According to GGA-PBEsol, zinc blende lithium iodide (F-43m) has a birefringence (extraordinary less ordinary index) of 0.000.
At the GGA-PBEsol level, Al4AsP3 (P-43m) shows a birefringence (extraordinary less ordinary index) of 0.000.